First-principles data

LDA run on CV₂ in No. 164, uniaxial [112̄0] strain of +2.4% (remark: doubtful: the cells may differ in a second way, such as a distortion that only some of them made, so their differences needn't come from the stated change) finished: min. optical phonon freq. at Γ (imag. as negative) = 259.2 cm⁻¹
PBEsol run on rocksalt zirconium carbide in No. 225, biaxially strained by +3% in the (110) plane finished: min. optical phonon freq. at Γ (imag. as negative) = 360.1 cm⁻¹
SevenNet-l3i5 (machine-learned potential) run on SnPb₅S₄Se₂ in No. 164, biaxially strained by -1.2% in the (112̄0) plane finished: min. optical phonon freq. at Γ (imag. as negative) = -42.97 cm⁻¹
r2SCAN run on KLiSnS2 in C2/m, at 2 GPa finished: min. optical phonon freq. at Γ (imag. as negative) = 29.25 cm⁻¹
PBEsol run on MgZn3Se4 in P-43m (remark: doubtful: two programs disagree under PBEsol) finished: min. optical phonon freq. at Γ (imag. as negative) = 67.88 cm⁻¹
PBEsol run on NiRhNb in No. 194 finished: min. optical phonon freq. at Γ (imag. as negative) = 97.49 cm⁻¹
MACE-MPA-0 (machine-learned potential) run on In₈B₂AsPSb₈ in No. 21 finished: min. optical phonon freq. at Γ (imag. as negative) = 32.95 cm⁻¹
r2SCAN run on RaCd2Sb2 in P-3m1 finished: min. optical phonon freq. at Γ (imag. as negative) = 40.02 cm⁻¹
r2SCAN run on Hg₃Cd₂ZnTe₆ in No. 156 finished: min. optical phonon freq. at Γ (imag. as negative) = 15.49 cm⁻¹, directionally averaged lattice thermal conductivity κL at room temperature = 1.141 W/m-K, isotropic average of the lattice thermal conductivity tensor at room temperature in the absence of isotopic disorder = 1.146 W/m-K
PBEsol run on Al₃Cu₂Sr in No. 191 finished: min. optical phonon freq. at Γ (imag. as negative) = 111.0 cm⁻¹
PBEsol run on CdZnSrF₆ in No. 149, +2% (0001) biaxial strain, out-of-plane dimension fixed finished: min. optical phonon freq. at Γ (imag. as negative) = 74.56 cm⁻¹, mean high-frequency relative permittivity = 2.329, polarization-averaged long-wavelength refractive index = 1.526, extraordinary minus ordinary refractive index = -0.053
r²SCAN+D3(BJ) run on V₂MgCl₆ in No. 12 (remark: not the ground state) finished: min. optical phonon freq. at Γ (imag. as negative) = 81.88 cm⁻¹
CHGNet 0.3.0 (machine-learned potential) run on L12 Ni₃Ge, biaxially strained by -3% in the (111) plane finished: min. optical phonon freq. at Γ (imag. as negative) = 40.59 cm⁻¹
rVV10 run on In2IClBr4 in P1 finished: min. optical phonon freq. at Γ (imag. as negative) = 44.05 cm⁻¹
rVV10 run on SiCl₃ in No. 148, external pressure of 8 GPa finished: min. optical phonon freq. at Γ (imag. as negative) = 66.47 cm⁻¹
HSE06 run on ordered In₀.₈Al₀.₂P₀.₂As₀.₈ in No. 44, external pressure of 3 GPa finished: min. optical phonon freq. at Γ (imag. as negative) = 46.51 cm⁻¹